Simulation summary

hcp V (P6₃/mmc) by r2SCAN -> volume of the conventional unit cell (2 atoms) 27.32 Å³
LiBiOSe (P4/nmm) by LDA -> volume of the conventional unit cell (8 atoms) 135.8 Å³
Sr2CoWO6 (Fm-3m) by PET-OMat-S (machine-learned potential) -> cell volume (40 atoms) 517.9 Å³
NbNi₄Au (F4̄3m) by r2SCAN -> cell volume V (Z = 4) 299.5 Å³
ErAsO4 (I41/a) by PBEsol -> unit cell volume (24 atoms) 273.5 Å³, volume per atom 11.40 Å³
Rb₃Fe₂GaO₆ (P2₁) by r2SCAN -> cell volume 807.8 Å³, number of atoms in the cell 48, volume per atom 16.83 Å³
Hf₄N₄PoTe (P2/c) by HSEsol -> unit cell volume (Z = 2) 368.2 Å³
Cs5AuO2S (P4/mmm) by HSE06 -> unit cell volume (9 atoms) 332.9 Å³
CdHgTe₂ (P3m1) by PBEsol -> unit cell volume (4 atoms) 137.4 Å³, volume per atom 34.36 Å³
InGa₄Sb₅ (R3m) by CHGNet 0.3.0 (machine-learned potential) -> volume of the conventional unit cell (hexagonal axes) 936.8 Å³, number of formula units Z 3
SrPdCu4 (F-43m) by WC -> conventional cell volume 356.4 Å³, number of atoms in the cell 24
Ba₂SrSn₃O₉ (Cmmm) by rigid-ion Morse (force field) -> cell volume V (30 atoms) 415.4 Å³
LiO₈ (Cm) by rev-vdW-DF2 -> cell volume V (18 atoms) 191.0 Å³
Si₄Ge₃C (P4̄3m) by GFN1-xTB (tight binding) -> unit-cell volume 155.9 Å³, number of formula units Z 1
CdZn₃O₄ (P3m1) by PET-MAD-S 1.6 (machine-learned potential) -> conventional cell volume 102.3 Å³, number of atoms in the cell 8
Ba₃Ti₂O₇ (I4/mmm) by r2SCAN+rVV10 -> conventional cell volume 338.4 Å³, number of atoms in the cell 24
MgTaIrZn (F4̄3m) by r2SCAN -> unit cell volume 248.3 Å³, number of atoms in the cell 16, volume per atom 15.52 Å³
MgZn₂O₃ (P3m1) by vdW-DF-C09 -> volume of the conventional unit cell (Z = 1) 71.59 Å³, volume per atom 11.93 Å³
Y₅TeSe₄ (C2/m) by r2SCAN+rVV10 -> volume of the unit cell 493.0 Å³, number of formula units Z 2, volume per atom 24.65 Å³
Ti₃S₂Se₄ (P3̄m1) by r2SCAN+D3(BJ) -> cell volume V (Z = 1) 187.6 Å³, volume per atom 20.85 Å³
ZrWNb₂N₄ (P3m1) by r2SCAN -> unit-cell volume (8 atoms) 86.54 Å³
K₂HgSnTe₄ (I4̄2m) by r2SCAN -> volume of the unit cell 562.6 Å³, number of atoms in the cell 16
Zr₆W (R3̄) by PET-OMAD-S (machine-learned potential) -> unit cell volume (hexagonal axes, 21 atoms) 441.6 Å³
Sn₆GeSi₃ (R3m) by PET-OMAD-S (machine-learned potential) -> volume of the unit cell (hexagonal axes) 858.7 Å³, number of atoms in the cell 30
wurtzite ZnSe by PBE -> volume of the unit cell (4 atoms) 94.64 Å³
CuMgAuSiTe₄ (I4̄) by HSE06+D3 -> unit cell volume (16 atoms) 443.2 Å³
In₃PAsSb (Cm) by PBE+D3(BJ) -> cell volume (24 atoms) 718.1 Å³
KBiTe₂ (R3̄m) by PET-OMAD-S (machine-learned potential) -> unit-cell volume (hexagonal axes, 12 atoms) 433.9 Å³
CsZnP (P6₃/mmc) by r2SCAN -> unit cell volume (Z = 2) 169.4 Å³
BaAlSiF (P4/nmm) by r2SCAN -> unit-cell volume (8 atoms) 173.9 Å³
BeZn₂SeTe₂ (P3m1) by PET-OMAD-S (machine-learned potential) -> cell volume V 144.7 Å³, number of atoms in the cell 6
BaLa2Fe (R3m) by MACE-MPA-0 (machine-learned potential) -> conventional cell volume (hexagonal axes, Z = 3) 437.9 Å³, volume per atom 36.49 Å³